DFT results

Within r²SCAN, La5PdIn2 (Pbam) is found to have an elastic constant (C11) of 30.0 GPa, an elastic constant (C12) of 36.2 GPa, an elastic constant (C13) of 39.2 GPa, an elastic constant (C22) of 76.1 GPa, an elastic constant (C23) of 37.7 GPa and an elastic constant (C33) of 79.2 GPa.

amorphous Ge42Se35Sb23 was studied in r2SCAN+rVV10 (remark: a learned potential made the glass), where its harmonic heat capacity (100 K) equals 0.205 J/(g K), its harmonic heat capacity (150 K) equals 0.244 J/(g K), its harmonic heat capacity (200 K) equals 0.261 J/(g K), its harmonic heat capacity (250 K) equals 0.271 J/(g K), its harmonic heat capacity (300 K) equals 0.276 J/(g K) and its harmonic heat capacity (400 K) equals 0.282 J/(g K).

Cr3Fe (Cmmm) was studied in r²SCAN, where its states at the Fermi level per eV per atom of its element (Cr 3d) equals 0.16 and its states at the Fermi level per eV per atom of its element (Fe 3d) equals 0.44.

Ca4N2HCl (R-3m) was studied in HSE, where its theoretical smallest direct gap equals 3.274 eV, its shear modulus (Hill average) equals 40.32 GPa, its Young's modulus (Hill average) equals 98.18 GPa, its elastic constant C11 equals 138.8 GPa, its elastic constant C12 equals 36.63 GPa and its elastic constant C13 equals 23.06 GPa.

Within r²SCAN, TlMnUS3 (Cmcm) is found to have a mean Bader charge (Tl) of 0.66 e, a mean Bader charge (Mn) of 1.04 e, a mean Bader charge (U) of 1.95 e and a mean Bader charge (S) of -1.22 e.

Ti2Mn2CoRhSi2 (P-4m2) was studied in r²SCAN, where its electrons per atom (filled shells, Ti 3d) equals 2.9, its band centre from the valence band top (filled shells, Ti 3d) equals -2.66 eV, its electrons per atom (filled shells, Mn 3d) equals 6.2, its band centre from the valence band top (filled shells, Mn 3d) equals -1.43 eV, its electrons per atom (filled shells, Co 3d) equals 8.0 and its band centre from the valence band top (filled shells, Co 3d) equals -2.47 eV.

Within r²SCAN, MnFe2B4 (Immm) is found to have a field gradient Vzz (Mn) of 1.97 ×10²¹ V/m², a field gradient's asymmetry (Mn) of 0.46, a quadrupole coupling size (Mn) of 15.8 MHz, a highest NQR line (Mn) of 4.55 MHz, a field gradient Vzz (Fe) of -3.32 ×10²¹ V/m² and a field gradient's asymmetry (Fe) of 0.46.

YPSe2S2 (P-1) was studied in r2SCAN+rVV10 shifted to the HSE06 gap, where its theoretical onset above band gap equals 0.13 eV, its onset of direct absorption at 10 per μm equals 3.28 eV, its direct absorption at 589 nm equals 0.00 per μm and its efficiency of an ideal solar cell 0.5 μm thick by direct absorption equals 9.8 %.

Within r²SCAN, HfN (P63/mmc) is found to have a contrast of the reflectance between polarisations at 633 nm of 10 points, a mean ε2 of the transitions between bands from 800 to 2500 nm of 52.9, a mean absorption of a small sphere in water from 700 to 1350 nm of 2.6 μm² per μm³ and a mean absorption of a small sphere in water from 400 to 700 nm of 46.0 μm² per μm³.

Within r2SCAN+rVV10, GaRhSe3 (Pnma) (evaluated at temperature T = 600 K) is found to have a lattice thermal conductivity of 4.9 W/(m K), an isotopically pure lattice thermal conductivity of 5.0 W/(m K), a lattice thermal conductivity in 100 nm grains of 3.3 W/(m K), a lattice thermal diffusivity of 2.9 mm²/s, an isochoric heat capacity of 1.73 MJ/(m³ K) and a heat capacity weighted anharmonic linewidth percent of frequency of 1.4.

Within r2SCAN+D3, a (100)-oriented Cd2ZnO3 surface (Imm2) is found to have a surface semilocal ionisation energy of 5.80 eV and a surface semilocal electron affinity of 5.58 eV.

Within r²SCAN, Ta3BC2 (I4/mmm) is found to have an interband ε2 (0.5 eV) of 26, an interband ε2 (0.75 eV) of 14, an interband ε2 (1 eV) of 10, an interband ε2 (1.25 eV) of 8.4, an interband ε2 (1.5 eV) of 7.7 and an interband ε2 (2 eV) of 8.5.

Pmnb lithium manganese silicate was studied in r2SCAN+U, where its net moment equals 0.00 μB per atom.

Within r²SCAN, Ca3Pd3Ag (Cmcm) is found to have a states at the Fermi level per eV per atom of its element (Ca 3d) of 0.28, a states at the Fermi level per eV per atom of its element (Pd 4d) of 0.13 and a states at the Fermi level per eV per atom of its element (Ag 4d) of 0.048.

Within GGA-PBEsol, NaAuH2S2 (Pm) (remark: doubtful) is found to have a hole mass (harmonic mean over directions) of 0.809 m_e.

SrPt5Ga3 (Cmcm) was studied in r²SCAN, where its states at the Fermi level equals 0.34 per eV per atom.

MoCuAl (Fmmm) (lattice fixed to that of RuCuAl) was studied in r2SCAN+rVV10, where its density of states within about 0.2 eV of the Fermi level equals 0.438 states/eV per atom.

Within r²SCAN, Pd2Cu2Ag7 (C2/m) is found to have a field gradient Vzz (Pd) of -2.07 ×10²¹ V/m², a field gradient's asymmetry (Pd) of 0.48, a quadrupole coupling size (Pd) of 33.1 MHz, a highest NQR line (Pd) of 9.54 MHz, a field gradient Vzz (Cu) of -1.92 ×10²¹ V/m² and a field gradient's asymmetry (Cu) of 0.54.

Zr7TaN8 (P63/mmc) was studied in r2SCAN with the coupling to phonons, where its Sommerfeld coefficient γ in r2SCAN equals 17.43 mJ/(mol K²).

Ni2Pd4CuAu (P4/mmm) was studied in r²SCAN, where its shear modulus equals 53 GPa and its Young's modulus equals 146 GPa.

MgNi2IrC (P4/mmm) was studied in r²SCAN, where its resistivity times mean free path along worst axis equals 22.7 ×10⁻¹⁶ Ω m².

Within r2SCAN+rVV10, Cu (111) deposited on Sn-terminated CaSnO3 (010) (orthorhombic perovskite type) (remark: this method failed a lab check: a work of adhesion's change between two substrates) is found to have a work of separation of 1.63 J/m², a work of adhesion (at most twice the metal's surface energy) of 1.63 J/m² and a contact angle of 97 degrees.

Within r²SCAN, ordered BeSe0.5S0.5 (P-4m2) is found to have a nearest neighbours (Be–S) of 2.13 Å and a nearest neighbours (Be–Se) of 2.21 Å.

Cu5ZnAl (Cmcm) was studied in r²SCAN, where its nearest neighbours (Cu–Zn) equals 2.37 Å and its nearest neighbours (Cu–Al) equals 2.44 Å.